- Cu(111) on HfC(110) (rock salt structure): r²SCAN+rVV10 interfacial spacing d 1.86 angstrom
- Li(110) deposited on Mo2C(101): r²SCAN+rVV10 interfacial spacing d 1.59 angstrom
- RuAl(110) deposited on CoSi2(111): r²SCAN+rVV10 interfacial spacing d 1.94 angstrom
- TiAl(101) on ZrO2(001) (tetragonal zirconia structure): r²SCAN+rVV10 interfacial spacing d 1.30 angstrom
- V(110) on ZrO2(111) (baddeleyite structure): r²SCAN+rVV10 interfacial spacing d 1.33 angstrom
- Tl(0001) deposited on LaScO3(100): r²SCAN+rVV10 interfacial spacing d 2.42 angstrom
- Nb(110) deposited on KTaO3(110): r²SCAN+rVV10 interfacial spacing d 1.37 angstrom
- MoTe2 monolayer on a TaN(100) electrode: r²SCAN+rVV10 height of the monolayer above the substrate surface 2.88 angstrom, WF of the contact 3.08 eV, vacuum level (VL) shift due to the added sheet 1.06 eV
- CuPd(110) deposited on baddeleyite-structured HfO2(111): r²SCAN+rVV10 interfacial spacing d 1.71 angstrom
- Zr(0001) on TiO2(101) (rutile structure): r²SCAN+rVV10 interfacial spacing d 1.20 angstrom
- Co(0001) on V-ended V2AlC(0001) (211 MAX structure): r²SCAN+rVV10 interfacial spacing d 2.10 angstrom
- SnO monolayer on a TaN(100) electrode: r²SCAN+rVV10 (remark: the sheet didn't stay whole) height of the monolayer above the substrate surface 2.732 angstrom, WF of the contact 3.099 eV, vacuum level (VL) shift due to the added sheet 0.801 eV
- Al(111) deposited on YF3(111): r²SCAN+rVV10 interfacial spacing d 1.85 angstrom
- Mo(110) deposited on corundum-structured In2O3(01−12): r²SCAN+rVV10 (remark: the interface didn't stay intact) interfacial spacing d 1.25 angstrom
- Sb(0001) deposited on NaCl(001): r²SCAN+rVV10 interfacial spacing d 3.42 angstrom
- Sb(0001) deposited on Nb2O5(100): r²SCAN+rVV10 interfacial spacing d 2.81 angstrom